Computed values

monoclinic Ca2Sc3Se6 (space group C2/m, monoclinic) by HSE06 => unit cell volume (Z = 2) 535.2 Å³, volume per atom 24.33 Å³
tetragonal RbLiHgTe2 (space group I-4m2, tetragonal) by optPBE-vdW => unit cell volume (10 atoms) 332.4 Å³
PdCoOSe (space group R3m) by PBE => conventional cell volume (hexagonal axes) 175.7 Å³, number of formula units Z 3, volume per atom 14.64 Å³
orthorhombic H4Hg2As2BrCl (space group Pmm2, orthorhombic) by MACE-MPA-0+D3(BJ) (machine-learned potential) => volume of the unit cell (Z = 1) 221.3 Å³